Computed values

When Ag4Al [Immm] is calculated with optPBE-vdW, the unit-cell volume is 175.4 Å³, the number of formula units Z is 2 and the volume per atom is 17.54 Å³.
When Cd$_3$Cl$_2$O$_2$ [P2$_1$/c] is calculated with SevenNet-0 (machine-learned potential), the conventional cell volume is 273.0 Å³ and the number of formula units Z is 2.
We ran MACE-MPA-0 (machine-learned potential) on Au$_2$Cu$_3$In$_2$Ni [Amm2] and found that its unit cell volume (16 atoms) is 254.3 Å³.
When Au$_7$NaO$_4$ [C2/m] is calculated with DFT (PBE), the unit cell volume is 444.0 Å³ and the number of formula units Z is 2.
We ran MACE-MPA-0 (machine-learned potential) on Ag$_2$GeHgTe$_4$ [I$\bar{4}$] and found that its volume of the unit cell (Z = 2) is 539.1 Å³.
When GeO$_4$Si [Fmmm] is calculated with rigid-ion Morse (force field), the volume of the unit cell (48 atoms) is 940.0 Å³ and the volume per atom is 19.58 Å³.
We ran r2SCAN+U on ErFNi$_{15}$O$_{55}$Y$_{16}$ [R3m] and found that its unit cell volume (hexagonal axes, Z = 3) is 2886 Å³.
We ran r2SCAN meta-GGA on Ag$_6$CV$_2$ [P$\bar{3}$m1] and found that its unit cell volume (Z = 1) is 136.8 Å³ and its volume per atom is 15.20 Å³.
When BCaRu [P4/nmm] is calculated with DFT (PBEsol), the unit cell volume is 124.6 Å³ and the number of atoms in the cell is 6.
When AgBa$_6$Pt [Amm2] is calculated with DFT-LDA (remark: doubtful: it relaxed to a cell whose proportions differ from the given one's by over 8%), the unit cell volume is 626.3 Å³ and the number of formula units Z is 2.
We ran DFT (PBEsol) on HfSb$_2$ [P4/nmm] and found that its conventional cell volume (Z = 2) is 141.2 Å³.
When InO$_4$V [F$\bar{4}$3m] is calculated with MS-PBEl, the unit cell volume is 648.8 Å³ and the number of atoms in the cell is 24.
We ran r2SCAN meta-GGA on Au$_2$Ba$_4$O$_8$Sr [I4/mmm] and found that its unit-cell volume is 511.9 Å³ and its number of formula units Z is 2.
We ran EAM (force field) on D03 TaW$_3$ and found that its unit cell volume (Z = 4) is 260.4 Å³.
We ran DFT-LDA on PtRu [P4/mmm] and found that its unit cell volume (Z = 1) is 27.67 Å³.
When Ag$_3$BiSe$_4$ [Pmn2$_1$] is calculated with PET-OMat-S (machine-learned potential), the volume of the conventional unit cell (Z = 2) is 466.6 Å³.